First-principles data

Compound; Theory; Share of Sn s in the valence edge [%]
cubic caesium tin bromide; r2SCAN+rVV10; 39